compound, space group, case, functional, remark, result
V2In, I4/mmm, -, PET-OMAD-S (machine-learned potential), -, average volume per atom 15.6 Å³/atom
orthorhombic KCNS(010), Pbcm, 6.6 Å film, HSE06@PBE, -, calculated E_gap 5.45 eV
tetragonal thallium niobium oxide (Tl₃NbO₄), I4̄2m, -, SevenNet-l3i5 (machine-learned potential), without LO-TO splitting, top zone-centre optical mode 726 1/cm
tetragonal intermetallic Ti₃Au₄, I4/mmm, -, DFT-r2SCAN, -, Ti–Au nearest-neighbor distance 2.74 angstrom
Ti6NbAl5, P2/m, -, DFT-r2SCAN, -, mass density 4.362 g/cm3; nearest-neighbor distance averaged over all atoms 2.779 angstrom; unit cell dimension a 4.750 angstrom; lattice constant b 5.940 angstrom; c 6.996 angstrom; β angle of the conventional unit cell 96.66 degrees
monoclinic titanium tantalum oxide (Ti₂TaO₆), C2/m, -, r²SCAN+U, -, total magnetic moment per atom 0.00 μB/atom
tetragonal GeMoO₄, I4₁md, -, r²SCAN+U, without LO-TO splitting, top zone-centre optical mode 800 1/cm
hexagonal intermetallic La₃Pt₂CuIn₃, P6̄2m, -, v2-sregTM, -, density of states within about 0.4 eV of the Fermi energy 0.589 states/eV per atom